DFT results

half-Heusler LiMgP [F-43m, No. 216]; r2SCAN+rVV10; total spin moment per formula unit: 0.00 μB
Ca3Al2Ge4O14 [P321]; DFT (r2SCAN); total spin moment per formula unit: 0.00 μB